compound & space group & functional & result & expt. \\
\hline
W₅B₄C₃ & #187 & DFT-r2SCAN & shear modulus 287 GPa; Young's modulus 682 GPa & - \\
CsCuPuS₃ & #63 & r2SCAN+rVV10 & shear modulus 23.1 GPa; Young's modulus 57.5 GPa; Poisson ratio 0.24; density 5.75 g/cm³; hydrostatic bulk modulus 35.4 GPa; universal anisotropy index 0.93 & - \\
theta-TaN & #187 & DFT-r2SCAN & shear modulus 258.1 GPa; Young's modulus 625 GPa & TaN (hexagonal): Young's modulus 590 GPa \\
Co₄Al₅Si & #12 & DFT-r2SCAN & shear modulus 90.6 GPa; Young's modulus 229 GPa; Poisson ratio 0.26; density 5.09 g/cm³; hydrostatic bulk modulus 161 GPa; universal anisotropy index 0.25 & - \\
ErNbSi & #129 & DFT-r2SCAN & shear modulus 53 GPa; Young's modulus 138 GPa & - \\
CdZrF₆ & #225 & DFT-r2SCAN & shear modulus 23 GPa; Young's modulus 64 GPa & - \\
Zr₂IrGa₈ & #123 & DFT-r2SCAN & shear modulus 47.7 GPa; Young's modulus 126 GPa; Poisson ratio 0.32; density 8.24 g/cm³; hydrostatic bulk modulus 114 GPa; universal anisotropy index 0.12 & - \\
ThHf₂ZrN₄ & #166 & DFT-r2SCAN & shear modulus 163 GPa; Young's modulus 398 GPa & - \\